DFT results

With r2SCAN+rVV10, we obtain for tin monosulfide in R-3m, #166 a volume of the unit cell (hexagonal axes, Z = 6) of 313.9 Å³.
With WC, we obtain for Ta2NbC3 in Ima2 a cell volume V (Z = 4) of 288.2 Å³ and a volume per atom of 12.01 Å³.
Calculations on Li2ZnGeSe4 in Pc with PBEsol yield a unit cell volume of 368.5 Å³ and a number of atoms in the cell of 16.
With PET-OMat-S+D3(BJ) (machine-learned potential), we obtain for Sc2STe2 in Cm, #8 a volume of the conventional unit cell of 508.7 Å³ and a number of formula units Z of 4.
Calculations on SnPtSb in Pmn2_1, #31 with LDA yield a unit cell volume of 137.3 Å³ and a number of atoms in the cell of 6.
With r2SCAN+rVV10, we obtain for CsCuZrTeS2 in Cmcm a volume of the conventional unit cell (Z = 4) of 664.3 Å³.
Calculations on ordered Ti2TaMo0.5W0.5Si4 in Amm2, #38 with PBEsol yield a conventional cell volume of 471.9 Å³ and a number of atoms in the cell of 32.
With PBEsol, we obtain for MnCaSi2O6 in R-3, #148 a volume of the unit cell (hexagonal axes) of 373.4 Å³ and a number of atoms in the cell of 30.
Calculations on VNb2Ta3C6 in C2/m, #12 with PET-OMat-S (machine-learned potential) yield a conventional cell volume of 263.8 Å³ and a number of formula units Z of 2.
With MACE-MPA-0 (machine-learned potential), we obtain for GaAgAu4La2 in R-3m, #166 a unit cell volume (hexagonal axes) of 552.9 Å³ and a number of atoms in the cell of 24.
Calculations on Cd2SeTe in P3m1 with LAK yield a unit cell volume of 135.6 Å³ and a number of atoms in the cell of 4.
With PET-OMat-S (machine-learned potential), we obtain for Na2SnI4 in Cmmm a volume of the unit cell of 561.4 Å³ and a number of formula units Z of 2.
With PBE, we obtain for AuGa2 in Fm-3m a unit cell volume (Z = 4) of 238.8 Å³.
With HSE06, we obtain for lanthanum lutetium oxide in R-3, #148 a volume of the conventional unit cell (hexagonal axes, Z = 48) of 3862 Å³.
With PBEsol, we obtain for NbTa5Si2 in P-4m2, #115 a conventional cell volume of 130.3 Å³, a number of formula units Z of 1 and a volume per atom of 16.29 Å³.
Calculations on A15 OsNb3 with PBE yield a volume of the conventional unit cell (Z = 2) of 138.1 Å³ and a volume per atom of 17.26 Å³.
With PBE, we obtain for Os5NiLu3 in P-3m1, #164 a volume of the unit cell of 309.1 Å³, a number of atoms in the cell of 18 and a volume per atom of 17.17 Å³.
Calculations on Sc4SbS4 in C2/m with PBEsol yield a cell volume V (18 atoms) of 376.1 Å³ and a volume per atom of 20.90 Å³.
Calculations on lithium iodate in P6_3, #173 with r2SCAN yield a unit cell volume of 133.6 Å³ and a number of atoms in the cell of 10.
With HSE06, we obtain for InLa2CaO in P4/mmm, #123 a cell volume of 126.7 Å³ and a number of formula units Z of 1.
With LDA, we obtain for CaMgTe2 in R-3m a unit cell volume (hexagonal axes, Z = 3) of 329.0 Å³.
With PET-OMat-S (machine-learned potential), we obtain for Al5RhTi in P4/mmm, #123 a unit-cell volume (Z = 1) of 113.9 Å³ and a volume per atom of 16.28 Å³.
With r2SCAN, we obtain for Co2NbB4 in Immm, #71 a unit-cell volume of 117.3 Å³ and a number of formula units Z of 2.
With r2SCAN+rVV10, we obtain for InGeTe in R-3m, #166 a unit cell volume (hexagonal axes) of 559.8 Å³ and a number of atoms in the cell of 18.